{"compound": "tetragonal YU2C3", "space_group": "I4/mmm", "method": "r2SCAN meta-GGA", "highest magnetic moment on any atom [Bohr magnetons]": 1.13, "μ_0M_s [T]": 0.00, "spin polarization ratio at the Fermi energy (absolute value) [%]": 0.00, "energetic preference for ferromagnetism over the lowest-lying alternative ordering [meV per magnetic atom]": -35}
{"compound": "monoclinic NiNbF8", "space_group": "P2/c", "method": "r2SCAN+rVV10", "remark": "the magnetic order is undecided", "highest magnetic moment on any atom [Bohr magnetons]": 1.75, "μ_0M_s [T]": 0.09, "energetic preference for ferromagnetism over the lowest-lying alternative ordering [meV per magnetic atom]": 0.0}